DFT results

Mg2HgTe3 (#9), temperature: 300, mass of: Hg, mass: 24.3
functional: Boltzmann equation in r2SCAN+rVV10, with Hg's mass set to 24.3
r2SCAN BTE 4ph share of heat-carrying phonon scattering at T = 300 K with mass substitution on one element: 29.4 %
phonon mean free path at 50% cumulative lattice thermal conductivity at 300 K (BTE, r2SCAN, one element's mass changed): 116.3 nm
a-axis lattice thermal conductivity κ_lat at 300 K with mass substitution on one element (r2SCAN, phonon BTE): 3.51 W m⁻¹ K⁻¹
b-axis lattice thermal conductivity at 300 K (BTE, r2SCAN) with the atomic mass of one element changed: 3.35 W m⁻¹ K⁻¹
κ_ph ∥ c (300 K, phonon BTE, DFT-r2SCAN, modified mass for one element): 3.60 W m⁻¹ K⁻¹